With r2SCAN+U, we obtain for AsCuFeO6 (space group C2/c) (calculated at 600 K) a frequency ω at which the normalized cumulative κ_L of 100 nm grains reaches 50% of 102 cm⁻¹ and a frequency ω at which the normalized cumulative κ_L of 100 nm grains reaches 90% of 315 cm⁻¹.

Calculations on IrIn6Ge2 (space group P-62m) with DFT-r2SCAN yield a volume-normalized absorption cross section of a small nanosphere in water (400–700 nm) of 9.3 μm²/μm³ and a volume-normalized absorption cross section of a small nanosphere in water (700–1350 nm) of 2.7 μm²/μm³.

Calculations on WSe2 on SnSe with r2SCAN+rVV10 with HSE06 band edges (remark: this method failed a lab check: barrier for holes) yield a valence band offset ΔE_v (positive if lower in WSe2) of 0.556 eV.

With DFT-r2SCAN, we obtain for CaFNaO (space group P4/mmm) a calculated smallest direct band-gap energy E_g,dir of 4.19 eV.

Calculations on PdRh2Zn3Zr3 (space group P-62m) with DFT-r2SCAN yield a V_zz(Pd) of 2.02 ×10²¹ V/m², a quadrupole asymmetry parameter for palladium of 0.00, a magnitude of e²qQ/h at the Pd site of 32.2 MHz, a Pd NQR frequency ν_NQR (highest line) of 9.66 MHz, a V_zz(Zn) of 1.59 ×10²¹ V/m² and a quadrupole asymmetry parameter for zinc of 0.92.

Calculations on R-3c TeO3(12-32) with a Cmcm LaRh(010) overlayer with r2SCAN+rVV10 (remark: this method failed a lab check: work of separation) yield an ideal work of separation of 5.29 J/m^2.

Calculations on CeGe2Ir2 (space group P4/nmm) with DFT-r2SCAN yield a DOS(E_F) of 0.68 per eV per atom.

With DFT-r2SCAN, we obtain for the (1 0 1) surface of Co2Ge2Y (space group I4/mmm) (outermost layer half a plane of Y, subsurface Co) a vertical relaxation of surface yttrium (negative towards the centre of the slab) of -0.33 Å.

With WC, we obtain for Cu2GaTi (space group P4/mmm) (remark: doubtful: it includes the strain energy of another functional's geometry) a total energy with respect to the Fm-3m structure of 96.02 meV per atom.

Calculations on Ba5BiO2Sb (space group P4/mmm) with r2SCAN + spin-orbit coupling (remark: The undoped crystal's own electrons and holes change the coefficient by 10 μV/K or more up to 10¹⁸ per cm³ at 600 K and up to 10¹⁹ at 900 K, and the second set's often at heavier doping and lower temperature too. Those values, of which some even have their sign reversed, hang on the gap, and on giving electrons and holes the same relaxation time. r2SCAN usually makes a gap too narrow. HSE06 gives these bands a gap of 0.52 eV) yield a S (undoped, 300 K) of -31 μV K⁻¹, a S (undoped, 600 K) of -27 μV K⁻¹ and a S (undoped, 900 K) of -45 μV K⁻¹.

Calculations on CaH2O7P2 (space group C2/c) with an estimate of Ce³⁺'s light (r2SCAN+U ΔSCF and a learned potential's force constants, scaled to measurement) yield an estimated Ce³⁺ 5d→4f emission energy of 3.82 eV.

With DFT-PBEsol, we obtain for AlB4N5 (space group I-4m2) (+1% uniaxial strain parallel to [110]) a minimum optical phonon frequency ω_min at the Γ point (imaginary modes negative) of 243.2 cm⁻¹, an average κ_L at room temperature of 239.3 W/m·K, a phonon thermal conductivity κ_ph in the plane normal to c at room temperature of 294.9 W/m·K and a directionally averaged lattice thermal conductivity at room temperature without isotope scattering of 277.4 W/m·K.

With DFT-r2SCAN, we obtain for a random solid solution of Sr0.35Ca0.65WO4 (space group I41/a) an avg. NN spacing (Sr–O) of 2.56 Å and an avg. NN spacing (Ca–O) of 2.48 Å.

Calculations on CsF2 (space group I4/mmm) (+5.4% shear strain between [110] and [001]) with HISS yield a calculated band-gap energy of 0.00 eV.

With r2SCAN+rVV10, we obtain for C15H19N (space group P-1) a V_zz(N) of -10.9 ×10²¹ V/m², a quadrupole asymmetry parameter for nitrogen of 0.02, a magnitude of e²qQ/h at the N site of 5.39 MHz and a N NQR frequency ν_NQR (highest line) of 4.07 MHz.

With DFT-r2SCAN, we obtain for Ag2S4SiZn (space group Pc) a frequency-pressure slope of the highest phonon mode of 7.0 cm-1/GPa, a mode Grüneisen parameter γ of the highest optical phonon of 0.90, a minimum Grüneisen coefficient of vibrational modes with wavenumbers of at least 50 cm-1 of 0.1 and an incompressibility of 67 GPa.

Calculations on BaCoO5Yb2 (space group Pnma) with r2SCAN+U (remark: the magnetic order is undecided) yield a site magnetic moment (max.) of 2.46 μ_B and a magnetic polarization J of 0.29 T.

Calculations on the (101) surface of rutile NiF2 (space group P42/mnm) (ending in F over Ni, from the bulk band edges) with r2SCAN+U yield a surface electron affinity (EA) of 3.40 eV.

With DFT-r2SCAN, we obtain for BaLaNO (space group Pmc21) a slope of E_g versus pressure of 36.3 meV/GPa, a calculated band gap volume deformation potential of -1.83 eV and a bulk modulus under hydrostatic loading of 50.5 GPa.

Calculations on AsGeOs2Y (space group I4mm) with DFT-PBEsol (remark: without LO-TO splitting) yield a highest optical phonon frequency at Γ of 289 cm⁻¹.

Calculations on PS4Y (space group P21/c) with r2SCAN+rVV10 yield an average QTAIM atomic volume of Y of 14.6 Å3, an average QTAIM atomic volume of P of 9.8 Å3 and an average QTAIM atomic volume of S of 29.2 Å3.

With r2SCAN+DMFT at 600 K with a fixed double counting, we obtain for Lu3Co11B4 (space group P6/mmm) a spectral weight on magnetic ions normalised to the total at the poorer edge of the DMFT energy gap, assigned 0 if there is no gap or a broad band sets it of 0.00 % and an average long-lived magnetic moment of the Co atoms from DMFT of 0.30 μ_B.

With r2SCAN+rVV10, we obtain for CoCsS3Yb (space group Cmcm) a magnetic moment of 0.00 μB/atom.

Calculations on the (0001) surface of Co3Ga2Mn (space group P-3m1) (outermost layer half a plane of Ga, subsurface Co and Ga) with DFT-r2SCAN yield a local moment on the manganese atoms nearest the surface of 3.13 μ_B.

With r2SCAN+rVV10, we obtain for C8H6FKO3 (space group P21/c) an exfoliation energy normalised by in-plane area of 10.9 meV/Å^2, an energy of exfoliation of 7 meV per atom, a rigid-layer exfoliation energy of 13.7 meV/Å^2, a monolayer IP of 6.40 eV and an electron affinity E_EA of the free-standing monolayer of 2.54 eV.

With v2-sregTM, we obtain for In3Ru (space group P42/mnm) ([001], [110] shear strain component = +2.4%) a calculated min. direct gap of 0.637 eV.

With r2SCAN+rVV10 with HSE06 band edges, we obtain for the Im-3m Na(111)/Pmn21 AgCu2PS4(110) interface (remark: this method failed a lab check: a barrier's change between two metals on one substrate) a Schottky barrier height for electrons of 0.47 eV and a Schottky barrier height for holes of 2.03 eV.

With DFT-r2SCAN, we obtain for As2CaO7Sr (space group P-1) a slope of E_g versus pressure of 45.3 meV/GPa, a calculated band gap volume deformation potential of -2.94 eV, a calculated volume deformation potential of the minimum direct band gap of -2.89 eV and a bulk modulus under hydrostatic loading of 64.9 GPa.

With r2SCAN+rVV10, we obtain for AuBi2Ca (space group I4/mmm) a bare intraband plasma frequency ħω_p of 4.74 eV, a minimum Drude plasma frequency over polarization directions of 4.00 eV, an energy of the lowest-lying plasmon of 12.46 eV, a plasmonic quality factor −ε_1/ε_2 at 633 nm of 0.36, a solar absorptance at zero transmittance of 31 % and a daylight transmittance of a 10 nm film of 25 %.

With DFT-r2SCAN, we obtain for CaNiN2 (space group Amm2) a D_calc of 4.50 g/cm³, a formation energy ΔE_cp relative to the most competing phases of 214 meV per atom, a crystal binding energy relative to isolated atoms of 4.44 eV per atom and a D(E_F) of 0.33 per eV per atom.

With SCAN, we obtain for Cu2GaInPt4 (space group I4/mmm) a calculated band-gap energy of 0.00 eV.

With DFT-r2SCAN, we obtain for LaO3Y (space group Ibca) (calculated at 600 K) a lattice heat conductivity of 3.0 W/m·K, an isotopically pure lattice thermal conductivity of 3.0 W/m·K, a lattice thermal conductivity at a grain size of 100 nm of 2.2 W/m·K, a thermal diffusivity α (lattice only) of 1.3 mm²/s, a constant-volume volumetric heat capacity ρc_v of 2.38 MJ/(m³ K) and a heat-capacity-weighted phonon–phonon linewidth in per cent of frequency of 4.8.